Simulation summary

formula & symmetry & theory & remark & result \\
\hline
HfFeP & Pnma, #62 & r²SCAN+rVV10 & - & unit-cell volume (12 atoms) 167.0 Å³ \\
YIn₂AlN₄ & C2/m, #12 & PET-OMat-S (machine-learned potential) & - & unit-cell volume (16 atoms) 198.3 Å³ \\
YGaN2 & P4/mmm & DFT-PBEsol & - & unit cell volume (4 atoms) 50.37 Å³ \\
YAg₃Ge & P4mm, #99 & DFT-HSE06 & - & volume of the unit cell 104.0 Å³; number of formula units Z 1 \\
TiIrAuZn & P4mm & DFT-r2SCAN & - & cell volume V (4 atoms) 61.20 Å³ \\
In₆P₂As₃Sb & Cm, #8 & GFN1-xTB (tight binding) & - & unit cell volume (Z = 2) 681.0 Å³ \\
MgHgZn2Se4 & Cm & DFT-HSE06 & - & volume of the conventional unit cell (16 atoms) 407.4 Å³; volume per atom 25.47 Å³ \\
KLiTlAs & R3m & DFT-PBEsol & - & volume of the unit cell (hexagonal axes, 12 atoms) 331.9 Å³ \\
Li₂LuMnSe₄ & P2/m, #10 & DFT-PBEsol & - & cell volume (Z = 1) 158.4 Å³; volume per atom 19.80 Å³ \\
Na2MoF5 & P4/mmm & DFT-r2SCAN & not the ground state & unit cell volume (8 atoms) 134.8 Å³ \\
Ir₂NiCuAl₆ & Amm2, #38 & DFT-r2SCAN & - & conventional cell volume 270.4 Å³; number of formula units Z 2; volume per atom 13.52 Å³ \\
SnSi₅C₆ & Cm, #8 & GFN1-xTB (tight binding) & - & unit cell volume (24 atoms) 277.1 Å³ \\